First-principles data

With r2SCAN meta-GGA, we obtain for Be2Co8Fe3Si3 [#221] a cell volume of 164.6 Å³ and a number of formula units Z of 1.
With optB86b-vdW, we obtain for c-Zr3N4 [I-43d] a cell volume of 306.9 Å³ and a number of formula units Z of 4.
With HSE06 hybrid DFT, we obtain for Al6CuRu2 [#15] a cell volume of 592.9 Å³, a number of atoms in the cell of 36 and a volume per atom of 16.47 Å³.
Calculations on YCu [Pm-3m] with MACE-MPA-0 (a learned potential that was trained on PBE), at its own relaxed structure and not DFT's yield a cell volume of 42.68 Å³ and a number of atoms in the cell of 2.
Calculations on CrGeTe6 [#12] with r2SCAN+rVV10 yield a cell volume (32 atoms) of 949.1 Å³ and a volume per atom of 29.66 Å³.
With r2SCAN meta-GGA, we obtain for ReCoOs2 [Pmmn] a cell volume (Z = 2) of 106.2 Å³ and a volume per atom of 13.27 Å³.
Calculations on Al2As4In3Sb [#160] with DFT (PBEsol) yield a cell volume (hexagonal axes) of 816.5 Å³ and a number of atoms in the cell of 30.
Calculations on Ca2O6RhV [#14] with r2SCANh yield a cell volume of 215.8 Å³ and a number of formula units Z of 2.
With DFT (PBE), we obtain for S3Zn [#115] a cell volume (4 atoms) of 73.59 Å³.
With AM05, we obtain for HfO4Zr [#7] a cell volume of 132.8 Å³ and a number of atoms in the cell of 12.
With r2SCAN+rVV10, we obtain for Br2ClNbO [#5] a cell volume (20 atoms) of 503.2 Å³.
Calculations on Sn3Ge6Si [R3m] with GFN1-xTB (tight binding) yield a cell volume (hexagonal axes) of 793.1 Å³ and a number of atoms in the cell of 30.
With r2SCAN meta-GGA, we obtain for AuOSY [#166] a cell volume (hexagonal axes, 24 atoms) of 418.7 Å³ and a volume per atom of 17.45 Å³.
With vdW-DF-cx, we obtain for As2CsMg4P [#123] a cell volume (Z = 1) of 208.8 Å³.
Calculations on C2Mn4PtTa [#71] with HSE06 hybrid DFT (remark: doubtful: it relaxed to a cell whose proportions differ from the given one's by over 8%) yield a cell volume of 210.5 Å³, a number of formula units Z of 2 and a volume per atom of 13.16 Å³.
Calculations on MnFe2CuN [P4/mmm] with DFT (PBEsol) yield a cell volume of 50.69 Å³, a number of formula units Z of 1 and a volume per atom of 10.14 Å³.
Calculations on Mo3Nb4W2 [#164] with MACE-MPA-0 (machine-learned potential) yield a cell volume of 151.4 Å³, a number of formula units Z of 1 and a volume per atom of 16.82 Å³.
Calculations on Co4GeSi3 [#146] with r2SCAN meta-GGA yield a cell volume (hexagonal axes) of 261.2 Å³ and a number of formula units Z of 3.
With HSE06 hybrid DFT, we obtain for CaV2B6 [Immm] a cell volume (18 atoms) of 171.5 Å³.
Calculations on Cd4HgSSe4 [#160] with r2SCAN+SOC yield a cell volume (hexagonal axes) of 845.6 Å³ and a number of formula units Z of 3.
Calculations on FeIr4La2Pb3 [#115] with PET-OMat-S (machine-learned potential) yield a cell volume (10 atoms) of 224.1 Å³.
With DFT (PBEsol), we obtain for InSbSe3 [#160] a cell volume (hexagonal axes, 15 atoms) of 363.9 Å³.
With DFT (PBEsol), we obtain for LaLuO3 [#164] a cell volume of 140.0 Å³, a number of formula units Z of 2 and a volume per atom of 14.00 Å³.
Calculations on Ce3Al [P63/mmc] with BEEF-vdW yield a cell volume (Z = 2) of 217.9 Å³.
With DFT (PBEsol), we obtain for Pt a cell volume (4 atoms) of 60.06 Å³ and a volume per atom of 15.02 Å³.
Calculations on O2Zr [#11] with r2SCAN meta-GGA yield a cell volume (6 atoms) of 70.92 Å³.
Calculations on AlF4Tl [#140] with r2SCAN meta-GGA yield a cell volume of 329.8 Å³, a number of atoms in the cell of 24 and a volume per atom of 13.74 Å³.
With r2SCAN meta-GGA, we obtain for BeLa2O4 [#62] a cell volume (28 atoms) of 427.8 Å³.
Calculations on PtPd [Imma] with DFT (PBE) yield a cell volume (Z = 8) of 246.5 Å³ and a volume per atom of 15.40 Å³.
Calculations on BaCu3LaSb4Th [#24] with r2SCAN+rVV10 yield a cell volume (Z = 4) of 974.8 Å³ and a volume per atom of 24.37 Å³.
Calculations on TmPt3 [Pm-3m] with revTPSS yield a cell volume (Z = 1) of 65.52 Å³.
Calculations on Ge2Ta [#139] with rev-vdW-DF2 yield a cell volume (Z = 2) of 99.98 Å³.